formula; symmetry; case; functional; remark; result
BaGaGe; P63/mmc; -; DFT-r2SCAN; metallic, and in good metals electrons carry most of the heat; "K/μ 1.23; P-wave velocity VP 4.14 km s⁻¹; transverse wave speed cT 2.59 km s⁻¹; average sound velocity 2.85 km s⁻¹; Debye temperature (ΘD) 280 K; lower limit of lattice thermal conductivity 0.56 W m-1 K-1"
WOF4; I4; F vacancy; DFT-HSE06; -; "transition level ε(+/0) measured from the VBM 4.49 eV; transition level ε(+/0) measured down from the CBM 1.79 eV"
Mn3Cr2Ti(PO4)6; P1; -; DFT-HSE06; -; "size of the largest magnetic moment inside any manganese atomic sphere 4.11 μ_B; size of the largest magnetic moment inside any chromium atomic sphere 2.52 μ_B"
Cu2CrSe4; P-42m; two-dimensional crystal, 1 layer; DFT-HSE06; -; surface ionisation energy 5.47 eV